Computed values

With MS-B86bl, we obtain for Pb4S2SeTe (space group I-4m2, #119) a heat of formation of -0.39 eV per atom.

With r2SCAN+U, we obtain for MoSb4O12 (space group I4/mmm, #139) (remark: without LO-TO splitting) an ω_max(Γ) of 833 cm^-1.

With r²SCAN, we obtain for Co4NiRhIr2 (space group P4/mmm) a nearest-neighbour bond length d(Co–Ir) of 2.56 Å, a nearest-neighbour bond length d(Co–Ni) of 2.56 Å and a nearest-neighbour bond length d(Co–Rh) of 2.61 Å.

With r2SCAN+rVV10, we obtain for LiCa2PaS5 (space group Cmc2_1, #36) an average QTAIM charge of Li of 0.88 e, an average QTAIM charge of Ca of 1.53 e, an average QTAIM charge of Pa of 2.35 e and an average QTAIM charge of S of -1.26 e.

Calculations on the aluminum–hafnium complex (AlLa–HfLa) in hexagonal lanthanum oxide (space group P-3m1, #164) with PBE0 (remark: the host may rearrange around Al_La–Hf_La(+2)) yield a pairing energy for (Al_La–Hf_La) (q = +2) formed from Al_La (q = +1) + Hf_La (q = +1) (positive if bound) of 0.10 eV.

With r²SCAN, we obtain for Ca5P8 (space group C2/m, #12) a specific heat (300 K) of 0.651 kJ/(kg K).

With r2SCAN with HSE06 band edges, we obtain for interstitial Zn in La2Zn2O5 (space group Pnma) (in the growth that favours it most) (remark: further charges may be stable) a defect formation energy E^f for a mid-gap Fermi level of 2.09 eV.

Calculations on C14 CeOs2 (space group P6_3/mmc, #194) with r²SCAN yield an abs. cross section per particle volume (small sphere in water, 400–700 nm) of 9.8 μm²/μm³ and an abs. cross section per particle volume (small sphere in water, 700–1350 nm) of 3.1 μm²/μm³.

Calculations on a (010) slab of copper selenite (space group P-1, #2) (top layer O, then O and Cu) with r²SCAN yield a half the trace of the surface stress tensor (tensile positive) of 0.0 N/m.

Calculations on a (010) slab of MgTiAu4 (space group Cmmm, #65) (film 8.6 angstroms in thickness) with GGA-PBEsol yield a density of states N(E) averaged over approximately E_F ± 0.2 eV of 0.835 states/eV per atom.

With r²SCAN, we obtain for BaYF5 (space group C2/c, #15) a nearest-neighbour bond length d(Y–F) of 2.13 Å and a nearest-neighbour bond length d(Ba–F) of 2.54 Å.

Calculations on a Nb/Si(111) Schottky junction with r²SCAN yield an interfacial energy γ of -0.26 J/m2.

With r²SCAN, we obtain for TeSO4 (space group Cc) (remark: signs depend on the cell's orientation) an EO coefficient r11 of -15.3 pm/V, an EO coefficient r53 of -11.4 pm/V, an EO coefficient r51 of -10.1 pm/V, an EO coefficient r13 of -8.59 pm/V, an EO coefficient r31 of -6.49 pm/V and an EO coefficient r21 of -2.77 pm/V.

Calculations on AuCu3 on CdSe(10-10) with r2SCAN with HSE06 band edges (remark: this method failed its lab check) yield an n-type Schottky barrier of 0.09 eV and a p-type Schottky barrier of 1.33 eV.

Calculations on V2MnGa2 (space group C2/m, #12) with r²SCAN yield a largest local spin moment inside an integration sphere of 2.98 μ_B.

With r2SCAN and r2SCAN+rVV10, we obtain for Ba2YInTe5 (space group Cmc2_1, #36) (remark: signs depend on the cell's orientation) a r13^el of 4.26 pm/V, a r51^el of 4.40 pm/V, a r23^el of -1.23 pm/V, a r42^el of -1.13 pm/V and a r33^el of -0.36 pm/V.

Calculations on Zr6MnAu2 (space group P-62m, #189) with r²SCAN yield a reflectance at 450 nm of 52 %, a reflectance at 550 nm of 51 %, a reflectance at 633 nm of 54 % and a reflectance at 650 nm of 55 %.

Calculations on Sr4AmTi5O15 (space group C2/m, #12) with r2SCAN+U yield a Drude plasma energy ħΩ_p of 0.90 eV, a r.m.s. Fermi speed of 1.48 ×10⁵ m/s, a bulk resistivity × electron mean free path of 102 ×10⁻¹⁶ Ω m², a lowest Drude plasma frequency of 0.85 eV, a maximum Drude plasma frequency of 0.99 eV and a ρλ along the most favorable axis of 71.3 ×10⁻¹⁶ Ω m².

With r2SCAN + SOC, we obtain for conduction electrons in Ba3B6O11F2 (space group P2_1, #4) a Seebeck coefficient at 600 K and a carrier concentration of 1e+18 cm⁻³ of -535 μV K⁻¹, a Seebeck coefficient at 600 K and a carrier concentration of 1e+19 cm⁻³ of -338 μV K⁻¹, a Seebeck coefficient at 600 K and a carrier concentration of 1e+20 cm⁻³ of -156 μV K⁻¹ and a Seebeck coefficient at 600 K and a carrier concentration of 1e+21 cm⁻³ of -45 μV K⁻¹.

Calculations on LaIn2S4 (space group Cmcm, #63) with r²SCAN yield a product of resistivity and electron mean free path along the least favourable axis of 324 ×10⁻¹⁶ Ω m².

With GGA-PBEsol, we obtain for CaGeSeO6 (space group P312) a Hill shear modulus of 64.12 GPa, an aggregate Young's modulus Y (VRH) of 163.6 GPa, a second-order elastic constant C11 of 287.8 GPa, a second-order elastic constant C12 of 117.2 GPa and a second-order elastic constant C13 of 56.47 GPa.

Calculations on La3FeAu (space group C2/m) with HISS yield a net spin moment of 0.45 μB/atom.

Calculations on C9H12ClN (space group P-1, #2) with r2SCAN+rVV10 yield a ⟨V_Bader⟩(C) of 10.9 Å^3, a ⟨V_Bader⟩(H) of 6.1 Å^3, a ⟨V_Bader⟩(N) of 10.8 Å^3 and a ⟨V_Bader⟩(Cl) of 33.6 Å^3.

With SG4, we obtain for Rb2AsGeH (space group P21/m) (remark: doubtful: the gap is so narrow that the bands may be inverted) an electron effective mass m* of 0.17 mₑ.

With r2SCAN + SOC, we obtain for p-type carriers in ordered Mg0.5Zn0.5S (space group Cm, #8) a Seebeck coefficient at 300 K and a carrier concentration of 1e+18 cm⁻³ of 629 μV K⁻¹, a Seebeck coefficient at 300 K and a carrier concentration of 1e+19 cm⁻³ of 432 μV K⁻¹, a Seebeck coefficient at 300 K and a carrier concentration of 1e+20 cm⁻³ of 246 μV K⁻¹ and a Seebeck coefficient at 300 K and a carrier concentration of 1e+21 cm⁻³ of 96 μV K⁻¹.

Calculations on RbSn2(PO4)3 (space group R-3, #148) with r²SCAN yield a principal component of the electric field gradient at the phosphorus site of -0.75 ×10²¹ V/m² and an EFG asymmetry parameter η at the P site of 0.91.

With RPA, we obtain for tetragonal barium carbide (r2SCAN-optimized structure) a heat of formation of -0.19 eV per atom. When it is measured, the formation enthalpy is -74.057 kJ/mol (298 K).

With r²SCAN, we obtain for AgInGa (space group Pmmm, #47) a principal component of the electric field gradient at the gallium site of -6.76 ×10²¹ V/m², an EFG asymmetry parameter η at the Ga site of 0.45, a magnitude of C_Q(Ga) of 28.0 MHz and a highest ν_NQR(Ga) of 14.4 MHz.

With r²SCAN, we obtain for U3Cu4Ge4 (space group Immm, #71) a first-neighbor distance r(Cu–Cu) of 2.46 Å, a nearest-neighbour bond length d(Cu–Ge) of 2.48 Å, a nearest-neighbour bond length d(U–Ge) of 2.96 Å and a nearest-neighbour bond length d(U–Cu) of 3.03 Å.

Calculations on CaNi3Zn2 (space group Cmmm, #65) (double counting: fixed, bands: r2scan, kelvin: 600) with r2SCAN+DMFT at 600 K with a fixed double counting yield a magnetic-ion contribution to the states at the poorer edge of the DMFT gap (0 if there is no gap or a wide band sets it) of 0.00 %.

Calculations on Mn3Fe2Si3 (space group P6_3/mcm, #193) with r²SCAN yield a heat of formation of -0.37 eV per atom.

Calculations on MoCr2Ga (space group Ama2) with r²SCAN yield a shear modulus of elasticity of 102 GPa, a Young's modulus of 242 GPa, a Poisson ratio of 0.19, a ρ_calc of 8.15 g cm⁻³, a bulk modulus of 131 GPa and a universal anisotropic index of 0.10.